Simulation summary

LaMgIr (Pnma) was studied in r2SCAN meta-GGA, where its lightness (L*) equals 77, its CIELAB red-green coordinate a* equals -2, its CIELAB yellow-blue coordinate b* equals 0.00 and its chroma C* equals 2.
Within r2SCAN meta-GGA, Sm3GaC (Pm-3m, No. 221) is found to have a lightness (L*) of 75, a CIELAB red-green coordinate a* of 4, a CIELAB yellow-blue coordinate b* of -5 and a chroma C* of 6.
Within r²SCAN+rVV10, CaAuBi2 (I4/mmm, No. 139) is found to have a lightness (L*) of 82, a CIELAB red-green coordinate a* of 0.00, a CIELAB yellow-blue coordinate b* of 0.00 and a chroma C* of 0.00.
La2Au3Ga4Sn (P-4m2, No. 115) was studied in r2SCAN meta-GGA, where its lightness (L*) equals 79, its CIELAB red-green coordinate a* equals 2, its CIELAB yellow-blue coordinate b* equals 1 and its chroma C* equals 2.
Sc2ZrNiAu2Al3 (Amm2, No. 38) was studied in r2SCAN meta-GGA, where its lightness (L*) equals 77, its CIELAB red-green coordinate a* equals 2, its CIELAB yellow-blue coordinate b* equals 0.00 and its chroma C* equals 2.
Ba3InAlSi2 (Imm2) was studied in r2SCAN meta-GGA, where its lightness (L*) equals 70, its CIELAB red-green coordinate a* equals 0.00, its CIELAB yellow-blue coordinate b* equals -3 and its chroma C* equals 3.
Within r2SCAN meta-GGA, Ta2VMo (P4/mmm, No. 123) is found to have a lightness (L*) of 77, a CIELAB red-green coordinate a* of 1, a CIELAB yellow-blue coordinate b* of 0.00 and a chroma C* of 1.
CaLaRh2N2 (P-4m2, No. 115) was studied in r2SCAN meta-GGA, where its lightness (L*) equals 77, its CIELAB red-green coordinate a* equals -2, its CIELAB yellow-blue coordinate b* equals 1 and its chroma C* equals 3.
Nb2WCr (P4/mmm, No. 123) was studied in r2SCAN meta-GGA, where its lightness (L*) equals 80, its CIELAB red-green coordinate a* equals 0.00, its CIELAB yellow-blue coordinate b* equals -1 and its chroma C* equals 1.
La4P3 (I-43d, No. 220) was studied in r²SCAN+rVV10, where its lightness (L*) equals 62, its CIELAB red-green coordinate a* equals 8, its CIELAB yellow-blue coordinate b* equals 1 and its chroma C* equals 8.
Within r2SCAN meta-GGA, Sc3Pd2 (P4/mbm) is found to have a lightness (L*) of 77, a CIELAB red-green coordinate a* of 1, a CIELAB yellow-blue coordinate b* of 16 and a chroma C* of 16.